DFT results

DFT (r2SCAN) run on calcium tungsten oxide (CaWO4) [P2/c, #13], (001) slab, O termination above O finished: position of filled surface states above the valence band edge = 0.14 eV, half the trace of the surface stress tensor (tensile positive) = 2.6 N/m
DFT (r2SCAN) run on La5O2NS4 [C2/m], (201) surface, ending in S over N finished: position of filled surface states above the valence band edge = 0.11 eV, half the trace of the surface stress tensor (tensile positive) = 1.2 N/m
DFT (r2SCAN) run on (10-11)-oriented LiNO3 surface [R-3c, #167], half a plane of LiO2 termination above NO finished: position of filled surface states above the valence band edge = 0.26 eV, half the trace of the surface stress tensor (tensile positive) = 0.0 N/m
DFT (r2SCAN) run on (10-1)-oriented Y2GeO5 surface [C2/c, #15], O termination above O and Y finished: position of filled surface states above the valence band edge = 0.27 eV, half the trace of the surface stress tensor (tensile positive) = 0.6 N/m
r2SCAN+U run on wolframite-type MnMoO4 [P2/c], (110) surface, ending in 2 O over MnMo finished: position of filled surface states above the valence band edge = 0.64 eV, half the trace of the surface stress tensor (tensile positive) = -0.5 N/m
DFT (r2SCAN) run on ZrRhBi intermetallic [F-43m, #216], (110) slab, ZrRhBi termination above ZrRhBi finished: position of filled surface states above the valence band edge = 0.14 eV, surface LUMO depth below the bulk conduction band minimum = 0.71 eV, half the trace of the surface stress tensor (tensile positive) = 1.6 N/m
r2SCAN+rVV10 run on Sr3InP3 [Pnma], (101) surface, ending in Sr (out of SrP) over P (out of SrP) and Sr finished: position of filled surface states above the valence band edge = 0.27 eV, surface LUMO depth below the bulk conduction band minimum = 0.23 eV, half the trace of the surface stress tensor (tensile positive) = -0.1 N/m
DFT (r2SCAN) run on lanthanum niobium oxide (LaNb3O9) [P21/m, #11], (10-1) slab, La termination above 2 O finished: position of filled surface states above the valence band edge = 0.29 eV, half the trace of the surface stress tensor (tensile positive) = 1.3 N/m
r2SCAN+U run on cobalt chromium fluoride (CoCrF5) [Immm, #71], (010) slab, F termination above CoCrF3 finished: position of filled surface states above the valence band edge = 0.73 eV, surface LUMO depth below the bulk conduction band minimum = 0.91 eV, half the trace of the surface stress tensor (tensile positive) = 1.8 N/m
DFT (r2SCAN) run on (100)-oriented ordered Ga0.5Al1.5O3 surface [P-1, #2], 2 O termination above 2 Al finished: position of filled surface states above the valence band edge = 1.40 eV, surface LUMO depth below the bulk conduction band minimum = 0.18 eV, half the trace of the surface stress tensor (tensile positive) = -1.3 N/m
DFT (r2SCAN) run on α-MgH2 [P42/mnm], (110) surface, ending in H over Mg2H2 finished: position of filled surface states above the valence band edge = 0.62 eV, half the trace of the surface stress tensor (tensile positive) = 0.5 N/m
DFT (r2SCAN) run on Ca2AlTaO6 [P21/c], (010) surface, ending in 2 O over Ca finished: position of filled surface states above the valence band edge = 1.03 eV, half the trace of the surface stress tensor (tensile positive) = 1.1 N/m
DFT (r2SCAN) run on (001)-oriented BaMg2Si2O7 surface [C2/c, #15], MgO termination above O finished: position of filled surface states above the valence band edge = 0.48 eV, surface LUMO depth below the bulk conduction band minimum = 0.71 eV, half the trace of the surface stress tensor (tensile positive) = 0.6 N/m
DFT (r2SCAN) run on (100)-oriented orthorhombic BaF2 surface, F termination above F and 2 Ba finished: position of filled surface states above the valence band edge = 0.40 eV, surface LUMO depth below the bulk conduction band minimum = 0.73 eV, half the trace of the surface stress tensor (tensile positive) = 0.9 N/m
DFT (r2SCAN) run on Bi2O2(SO4) [C2/c, #15], (110) slab, O (out of 5 O) termination above O (out of OS), S (out of OS), 4 O (out of 5 O) and Bi finished: position of filled surface states above the valence band edge = 0.14 eV, half the trace of the surface stress tensor (tensile positive) = 0.3 N/m
r2SCAN+U run on nickel molybdenum oxide (NiMoO4) [Cmcm, #63], (011) slab, 3 O termination above O finished: position of filled surface states above the valence band edge = 0.40 eV, surface LUMO depth below the bulk conduction band minimum = 0.36 eV, half the trace of the surface stress tensor (tensile positive) = 0.0 N/m
DFT (r2SCAN) run on (100)-oriented LaMnSbO surface [P4/nmm, #129], LaMnSbO termination above LaMnSbO finished: position of filled surface states above the valence band edge = 0.40 eV, half the trace of the surface stress tensor (tensile positive) = -0.3 N/m
DFT (r2SCAN) run on Ba2SeO5 [I4mm], (100) surface, ending in 2 O over Ba2SeO finished: position of filled surface states above the valence band edge = 0.26 eV, half the trace of the surface stress tensor (tensile positive) = 0.3 N/m
DFT (r2SCAN) run on (210)-oriented Zn2SiO4 phase III surface, O termination above Zn and O finished: position of filled surface states above the valence band edge = 0.38 eV, half the trace of the surface stress tensor (tensile positive) = -0.8 N/m
r2SCAN+rVV10 run on (01-2)-oriented C12H12Br2N2Zn surface [P-1, #2], Br termination above H finished: position of filled surface states above the valence band edge = 0.26 eV, half the trace of the surface stress tensor (tensile positive) = 0.2 N/m
DFT (r2SCAN) run on Mg2OSe [Pmmn], (001) surface, ending in MgSe over O finished: position of filled surface states above the valence band edge = 0.10 eV, surface LUMO depth below the bulk conduction band minimum = 0.41 eV, half the trace of the surface stress tensor (tensile positive) = 2.1 N/m
r2SCAN+rVV10 run on (01-1)-oriented Sm(NH2SO3)3·2H2O surface [P-1, #2], O (out of HO) termination above H, H (out of HO) and O (remark: 4f levels left out) finished: position of filled surface states above the valence band edge = 0.45 eV, half the trace of the surface stress tensor (tensile positive) = 0.2 N/m
r2SCAN+rVV10 run on cadmium gallium tin arsenide (CdGa2SnAs4) [I-42m, #121], (101) slab, half a plane of Cd termination above As finished: position of filled surface states above the valence band edge = 0.28 eV, half the trace of the surface stress tensor (tensile positive) = 0.2 N/m
DFT (r2SCAN) run on Ga3O3(PO4) [R3m, #160], (11-20) slab, GaO termination above O finished: position of filled surface states above the valence band edge = 1.06 eV, surface LUMO depth below the bulk conduction band minimum = 0.48 eV, half the trace of the surface stress tensor (tensile positive) = 5.1 N/m
DFT (r2SCAN) run on (101)-oriented α-TeO2 surface, Te termination above O finished: position of filled surface states above the valence band edge = 0.17 eV, surface LUMO depth below the bulk conduction band minimum = 0.18 eV, half the trace of the surface stress tensor (tensile positive) = 0.6 N/m